First-principles data

Ir2WMg in #123
functional: r2SCAN
total magnetic moment per formula unit: 0.00 μB

FeNaO3 in #148
functional: r2SCANh
magnetic moment per formula unit: 0.00 μB

Nb3Te2 in #139
functional: r2SCAN
total magnetic moment: 0.00 μB per formula unit

PdMnO4 in #109
functional: r2SCAN
magnetic moment per formula unit: 0.00 μB

Cu12Ni4Tb7CsSi14Sb2 in #123
functional: r2SCAN
remark: 4f moments left out
net magnetic moment: 0.00 μB/formula unit

FeTiH3 in #99
functional: r2SCAN
net magnetic moment: 0.00 μB/formula unit

In4Hf3 in #127
functional: r2SCAN
magnetic moment per formula unit: 0.00 μB

CrC2O4F6 in #166
functional: r2SCAN+rVV10
magnetic moment per formula unit: 0.00 μB